Simulation summary

With LDA, we obtain for SnTe2 (P-3m1) a N(E) within ~0.4 eV of E_F of 0.534 states/eV per atom.
With PBEsol, we obtain for Ca6IrSr2 (Fm-3m) a N(E) within ~0.4 eV of E_F of 0.893 states/eV per atom.
Calculations on ZrTaSn2Te8 (P2/m) with LDA yield a N(E) within ~0.4 eV of E_F of 0.496 states/eV per atom.
Calculations on NbSe4Ta4 (I4/m) with SCAN+rVV10 yield a N(E) within ~0.4 eV of E_F of 0.487 states/eV per atom.
With HSE06, we obtain for the point defect Na_Ca (14-fold site) in Au3Ca2In2Pd (P3m1) (site fraction 1/8) a N(E) within ~0.4 eV of E_F of 0.381 states/eV per atom.
With vdW-DF-C09, we obtain for Cu3Ru3Ir2 (P-6m2) (1 + 1 superlattice) a N(E) within ~0.4 eV of E_F of 1.218 states/eV per atom.
Calculations on CoNi2Y3 (P4/mmm) with r2SCAN yield a N(E) within ~0.4 eV of E_F of 0.583 states/eV per atom, a near-E_F spin polarization of 2.02 % and a largest single-site spin moment (m_max) of 1.370 μ_B.
With PBEsol, we obtain for the point defect V_Pt^{0} (site 1 of 3) in Pt5Sn (Cmmm) (simulation box of 36 atoms) a N(E) within ~0.4 eV of E_F of 0.747 states/eV per atom.